BiSb3Te6 (space group Cm)
functional: HSE06 + spin-orbit coupling
intrinsic conductivity per unit relaxation time (σ/τ) along the best-conducting principal axis at T = 300 K: 0.23 ×10¹⁸ per Ω m s
intrinsic conductivity per unit relaxation time (σ/τ) along the best-conducting principal axis at T = 600 K: 2.5 ×10¹⁸ per Ω m s
intrinsic conductivity per unit relaxation time (σ/τ) along the best-conducting principal axis at T = 900 K: 6.6 ×10¹⁸ per Ω m s
second-largest principal value of intrinsic σ/τ at 300 K: 0.22 ×10¹⁸ per Ω m s
second-largest principal value of intrinsic σ/τ at 600 K: 2.5 ×10¹⁸ per Ω m s
second-largest principal value of intrinsic σ/τ at 900 K: 6.6 ×10¹⁸ per Ω m s

GaB4P4Sb (space group I-4), neutral H interstitial, 30-atom cell, from the pure elements
functional: DFT-PBEsol
formation energy: 1.71 eV

CaLaCu10 (space group Pmmm)
functional: DFT (r2SCAN)
ρλ along the worst axis: 20.3 ×10⁻¹⁶ Ω m²

C8H12I2N4Se2 (space group P-1)
functional: r²SCAN+rVV10 shifted to the HSE06 gap
calculated absorption threshold measured from the band-gap energy: 0.09 eV
direct absorption onset at α = 10 μm⁻¹: 3.08 eV
589 nm absorption coefficient due to k-conserving transitions: 0.00 per μm
ideal solar cell efficiency η (thickness L = 0.5 μm, direct absorption): 3.9 %

C12H15ClO3 (space group P-1)
functional: r²SCAN+rVV10
first-order pressure coefficient of the electronic gap: -45.8 meV/GPa
calculated ∂E_g/∂(ln V): 0.58 eV
calculated V(∂E_g^dir/∂V): 0.43 eV
modulus of hydrostatic compression: 12.7 GPa

NaGdMnTiO6 (space group Pc), (010) surface
functional: DFT (r2SCAN)
surface energy: 1.19 J/m^2

Rb2NaMnBr6 (space group Fm-3m)
functional: r²SCAN+U+rVV10
number of electrons in occupied 4p states per Rb atom: 6.0
occupied Rb 4p band centre relative to E_F: -9.82 eV
number of electrons in occupied 3d states per Mn atom: 5.2
occupied Mn 3d band centre relative to E_F: -3.97 eV
number of electrons in occupied 4p states per Br atom: 5.6
occupied Br 4p band centre relative to E_F: -1.82 eV

Ca5Ga2Sb (space group I4/mcm)
functional: DFT (r2SCAN)
ħω_p: 1.63 eV
rms Fermi velocity ⟨v_F²⟩^(1/2): 2.81 ×10⁵ m/s
ρ_0 × λ: 56.7 ×10⁻¹⁶ Ω m²
lowest plasma frequency ω_p: 1.58 eV
maximum plasma frequency: 1.66 eV
ρ × λ (best axis): 55.6 ×10⁻¹⁶ Ω m²